{"formula": "Ba3GeO (101)", "sg": "#140", "case": "terminated by a half layer of BaGe over Ba", "xc": "r2SCAN+rVV10", "shift of the outer Ba atoms toward the vacuum, relative to the slab midplane [Å]": -0.41, "shift of the outer Ge atoms toward the vacuum, relative to the slab midplane [Å]": -0.50}
{"formula": "TaVBr6", "sg": "#162", "xc": "HSE06 hybrid DFT", "magnitude of the largest V magnetic moment within atomic spheres [μB]": 2.41, "magnitude of the largest Ta magnetic moment within atomic spheres [μB]": 0.47}
{"formula": "CaNiAs", "sg": "#194", "xc": "r2SCAN meta-GGA", "spin wave (SW) bandwidth W_SW [meV]": 169}
{"formula": "MnIr5 (10-1)", "sg": "#10", "case": "terminated by a half layer of Mn over Ir", "xc": "r2SCAN meta-GGA", "shift of the outer Mn atoms toward the vacuum, relative to the slab midplane [Å]": -0.12}